r²SCAN+rVV10 run on monoclinic AsP (P2/m, No. 10) finished: CIE 1976 lightness = 70, CIELAB a* = 2, CIE b* = -3, chroma in the CIE L*a*b* colour space = 4
r²SCAN run on tetragonal Zn₂AgPt (P4/mmm, No. 123) finished: CIE 1976 lightness = 79, CIELAB a* = 7, CIE b* = 7, chroma in the CIE L*a*b* colour space = 10
r²SCAN run on orthorhombic Sn₃AlBa (Cmcm, No. 63) finished: CIE 1976 lightness = 82, CIELAB a* = 1, CIE b* = -1, chroma in the CIE L*a*b* colour space = 1
r²SCAN run on tetragonal Ga₈IrLa₂ (P4/mmm, No. 123) finished: CIE 1976 lightness = 84, CIELAB a* = -1, CIE b* = 1, chroma in the CIE L*a*b* colour space = 1
r²SCAN run on tetragonal Ni₂Zr₃ (P4/mbm, No. 127) finished: CIE 1976 lightness = 81, CIELAB a* = -2, CIE b* = 8, chroma in the CIE L*a*b* colour space = 8
r²SCAN run on hexagonal RuSc₆Te₂ (P6̄2m, No. 189) finished: CIE 1976 lightness = 71, CIELAB a* = 10, CIE b* = 0.00, chroma in the CIE L*a*b* colour space = 10
r²SCAN run on hexagonal SnCuCa (P6̄m2, No. 187) finished: CIE 1976 lightness = 75, CIELAB a* = -1, CIE b* = -7, chroma in the CIE L*a*b* colour space = 7
r²SCAN run on SrIr2Al2 (I4/mmm) finished: CIE 1976 lightness = 81, CIELAB a* = -2, CIE b* = 1, chroma in the CIE L*a*b* colour space = 2
r²SCAN run on Rh2AgZn3 (P4/mmm) finished: CIE 1976 lightness = 80, CIELAB a* = -1, CIE b* = 5, chroma in the CIE L*a*b* colour space = 5
r²SCAN run on hexagonal Bi₂GaZr₆ (P6̄2m, No. 189) finished: CIE 1976 lightness = 75, CIELAB a* = 9, CIE b* = 5, chroma in the CIE L*a*b* colour space = 11
r²SCAN run on cubic Rh₇Ca₄Sb₆ (Im3̄m, No. 229) finished: CIE 1976 lightness = 79, CIELAB a* = -1, CIE b* = 3, chroma in the CIE L*a*b* colour space = 3
r²SCAN run on rhombohedral AlGa₂Ni₄Sc (R3̄m, No. 166) finished: CIE 1976 lightness = 75, CIELAB a* = -1, CIE b* = 6, chroma in the CIE L*a*b* colour space = 6
r²SCAN run on ZnAl3 (Cmmm) finished: CIE 1976 lightness = 94, CIELAB a* = -1, CIE b* = -1, chroma in the CIE L*a*b* colour space = 2
r²SCAN run on orthorhombic ordered MnGa₀.₅Al₀.₅ (Pmmm, No. 47) finished: CIE 1976 lightness = 74, CIELAB a* = 1, CIE b* = 1, chroma in the CIE L*a*b* colour space = 2
r²SCAN run on monoclinic GaPdNi (Cm, No. 8) finished: CIE 1976 lightness = 81, CIELAB a* = 1, CIE b* = 6, chroma in the CIE L*a*b* colour space = 6
r²SCAN run on tetragonal Ir₄Mg₃Si (I4/mmm, No. 139) finished: CIE 1976 lightness = 75, CIELAB a* = -3, CIE b* = 1, chroma in the CIE L*a*b* colour space = 4
r²SCAN run on monoclinic Cu₃AgSe₂ (C2/m, No. 12) finished: CIE 1976 lightness = 70, CIELAB a* = -2, CIE b* = 4, chroma in the CIE L*a*b* colour space = 5
r²SCAN run on tetragonal Ga₄ScCa₃ (P4/mmm, No. 123) finished: CIE 1976 lightness = 81, CIELAB a* = -2, CIE b* = 2, chroma in the CIE L*a*b* colour space = 3
r²SCAN run on tetragonal GaNiSr (P4/nmm, No. 129) finished: CIE 1976 lightness = 75, CIELAB a* = 0.00, CIE b* = 2, chroma in the CIE L*a*b* colour space = 2
r²SCAN run on AgIn2 (Cmmm) finished: CIE 1976 lightness = 93, CIELAB a* = 0.00, CIE b* = 0.00, chroma in the CIE L*a*b* colour space = 1
r²SCAN run on tetragonal CuPt₄Ca₂Ge₃ (P4̄m2, No. 115) finished: CIE 1976 lightness = 79, CIELAB a* = 0.00, CIE b* = 10, chroma in the CIE L*a*b* colour space = 10
r²SCAN run on monoclinic AgPdO₅As (C2/c, No. 15) finished: CIE 1976 lightness = 58, CIELAB a* = 7, CIE b* = 10, chroma in the CIE L*a*b* colour space = 12
r²SCAN run on hexagonal Ga₁₅Zn (P6̄m2, No. 187) finished: CIE 1976 lightness = 95, CIELAB a* = -1, CIE b* = -1, chroma in the CIE L*a*b* colour space = 1
r²SCAN run on Sc3Zr8 (C2/m) finished: CIE 1976 lightness = 78, CIELAB a* = 3, CIE b* = 3, chroma in the CIE L*a*b* colour space = 4
r²SCAN run on tetragonal Al₅CuW₂ (P4/mmm, No. 123) finished: CIE 1976 lightness = 76, CIELAB a* = 1, CIE b* = -5, chroma in the CIE L*a*b* colour space = 5
r²SCAN run on RhPdCu6 (P4/mmm) finished: CIE 1976 lightness = 82, CIELAB a* = 1, CIE b* = 4, chroma in the CIE L*a*b* colour space = 4
r²SCAN run on monoclinic Au₃AgSr₂ (Cm, No. 8) finished: CIE 1976 lightness = 78, CIELAB a* = -6, CIE b* = 0.00, chroma in the CIE L*a*b* colour space = 6
r²SCAN run on Ni6AlAs (P4/mmm) finished: CIE 1976 lightness = 85, CIELAB a* = -1, CIE b* = 7, chroma in the CIE L*a*b* colour space = 7
r²SCAN+rVV10 run on rhombohedral BiZnAu (R3̄m, No. 166) finished: CIE 1976 lightness = 89, CIELAB a* = -1, CIE b* = -1, chroma in the CIE L*a*b* colour space = 1
r²SCAN run on tetragonal Ga₂CuRuLa (P4/nmm, No. 129) finished: CIE 1976 lightness = 80, CIELAB a* = 2, CIE b* = 8, chroma in the CIE L*a*b* colour space = 8
r²SCAN run on tetragonal AuPdZr (I4mm, No. 107) finished: CIE 1976 lightness = 74, CIELAB a* = -4, CIE b* = 4, chroma in the CIE L*a*b* colour space = 6
r²SCAN+U run on tetragonal RuCrO₄ (I4₁md, No. 109) finished: CIE 1976 lightness = 56, CIELAB a* = 7, CIE b* = 4, chroma in the CIE L*a*b* colour space = 8